Calculated properties

At the DFT-r2SCAN level, tetragonal Li2PaCl6 (P4_2/mnm) shows a μ0M of 0.052 T. According to r2SCAN+U+rVV10, triclinic KNiBr4 (P-1) has a μ0M of 0.070 T and a spin polarisation at the Fermi level of 98 %. At the DFT-r2SCAN level, monoclinic Fe2SbAs3 (Pm) shows a μ0M of 0.11 T and a spin polarisation at the Fermi level of 6 %. According to DFT-r2SCAN, trigonal Mn2Ni3Ga (P-3m1) has a μ0M of 1.54 T and a spin polarisation at the Fermi level of -60 %.